Calculated properties

At the rev-vdW-DF2 level, Al₅Si (P-62m, no. 189) shows an atomic volume of 16.3 Å3/atom.
At the r²SCAN shifted to the HSE06 gap+SOC level, InCs₂I₅ (I4mm, no. 107) shows a real part of the refractive index at 589 nm with the electric field perpendicular to c of 2.12 and a refractive index along the c axis at 589 nm of 1.97.
According to r²SCAN, PdMg₄Y (Pmma, no. 51) has a λ⟨ω²⟩ (r2SCAN, with any SOC correction) of 99 meV² and a logarithmic average phonon frequency ω_log in r2SCAN, including any spin-orbit correction of 13.6 meV.
At the r²SCAN+rVV10 level, Mo₂KO₂F₉ (P2/c, no. 13) shows an E above hull of 0.0 meV/atom, a cohesive energy of 4.68 eV per atom and a mass per unit volume of 3.75 g cm⁻³.
According to PBEsol+DMFT, WC-type ruthenium monoboride (-1.6% uniaxial strain along [11-20]) has a maximum long-time d-shell magnetic moment in the paramagnetic phase of 0.083 Bohr magnetons, a maximum equal-time d-shell moment of 1.507 Bohr magnetons and a mass enhancement m*/m of 1.133.
According to B3LYP, CaAl4O7 (C2/c) has a computed direct band gap of 6.09 eV.
At the r²SCAN level, InCuPd₂ (I4/mmm, no. 139) shows a mean imaginary part of the interband dielectric function from 800 to 2500 nm of 13.
At the r²SCAN+U+rVV10 level, CoTl₂Cl₂F₂ (C2/m, no. 12) shows a m_e* of 12.00 m_e.
According to HSE06, In₅KS₈ (C2/m, no. 12) has a computed electronic band gap of 2.33 eV.
According to r²SCAN, SrAlNbO5 (C2/c) has a modulus of rigidity of 61.3 GPa, an elastic modulus (E) of 158 GPa, a Poisson ratio of 0.29, a mass per unit volume of 4.49 g cm⁻³, a bulk modulus B of 118 GPa and a universal anisotropy of 2.2.
According to LDA, Pt₅Ti (Cmmm, no. 65) has an average DOS within approximately ±0.2 eV of the Fermi level of 0.821 states/eV per atom.
According to r²SCAN, Pt₃SrO₆ (Cmmm, no. 65) has a nearest-neighbour bond length d(Pt–O) of 2.00 Å and a nearest-neighbour bond length d(Sr–O) of 2.41 Å.
At the r²SCAN+rVV10 level, GaInB₂N₄ (I-42m, no. 121) (+1.6% biaxial strain in the (110) plane, other dimensions held) shows a computed E_g (direct) of 2.036 eV.
At the r²SCANh level, Sr₂AlNbO₆ (strontium aluminum niobate) (Fm-3m, no. 225) shows a static ε_r of 25.0. Experimentally, Sr2AlNbO6 (Fm-3m) has a static permittivity of 31 (ceramic, microwave frequency).
At the r²SCAN+rVV10 level, the IrO₂(100)/Cu₃Al(100) interface shows a work of separation per unit area of 3.42 J/m^2, a shortest nearest-neighbor distance across the interface of 1.70 Å and a work function of the film minus that of the substrate of 1.12 eV.
According to r²SCAN, Co₄TiGe₆ (I-42m, no. 121) has a R at λ = 450 nm of 48 %, a R at λ = 550 nm of 47 %, a R at λ = 633 nm of 49 % and a R at λ = 650 nm of 49 %.
According to r²SCAN+SOC, ordered LaSe₁.₇₅S₀.₂₅ (P1, no. 1) (remark: The undoped crystal's own electrons and holes change the coefficient by 10 μV/K or more up to 10¹⁹ per cm³ at 600 K and up to 10¹⁹ at 900 K, and the second set's often at heavier doping and lower temperature too. Those values hang on the gap, and on giving electrons and holes the same relaxation time. r2SCAN usually makes a gap too narrow) has an intrinsic Seebeck coefficient at 300 K of 282 uV/K, an intrinsic Seebeck coefficient at 600 K of 196 uV/K and an intrinsic Seebeck coefficient at 900 K of 161 uV/K.
At the r²SCAN level, the (110) surface of Nb4VC5 (C2/m) (8.8 Å film) shows a surface energy per unit area of 3.19 J/m^2.
At the r²SCAN level, glassy Ta₀.₄₄Si₀.₃₁Hf₀.₂₅O₂.₂₂ (remark: a learned potential made the glass) shows an ε(0) of 13.299.
At the r²SCAN level, C15 Laves phase Rh₂Ce shows a computed electronic band gap of 0.00 eV. In experiments on it, the band gap is 0 eV (MgCu2 type, a metal, no gap).
At the PET-OMat-S (machine-learned potential) level, chalcopyrite AgInSe2 (I-42d) (+1% biaxial strain in the (110) plane) shows a wavenumber of the lowest-lying optical phonon at the Brillouin zone centre (negative if imaginary) of 28.84 cm⁻¹.
At the r²SCAN shifted to the HSE06 gap level, Li₃NbO₄ (trilithium niobate) (I4/mmm, no. 139) shows a computed E_onset − E_g of 1.82 eV, a direct absorption edge (α = 10 μm⁻¹) of 4.55 eV, a 589 nm absorption coefficient due to k-conserving transitions of 0.00 per μm and a photovoltaic efficiency limit of a 0.5 μm film from direct optical transitions of 0.4 %.
At the r²SCAN level, TiRhBi (F-43m) shows a modulus of rigidity of 45.8 GPa, an elastic modulus (E) of 124 GPa, a Poisson ratio of 0.35, a mass per unit volume of 9.88 g cm⁻³, a bulk modulus B of 138 GPa and a universal anisotropy of 0.01.
At the SCAN+rVV10 level, the V_{Nb}⁰ defect (site 2 of 2) in Nb₂Ta₄C₃ (P3m1, no. 156) (36-atom cell) shows an average DOS within approximately ±0.4 eV of the Fermi level of 0.353 states/eV per atom.